| Formula | Symmetry | Method | Sommerfeld coefficient γ [mJ/(mol K²)] |
|---|---|---|---|
| CoCu₄ | C2/m | PBEsol+DMFT | 27.155 |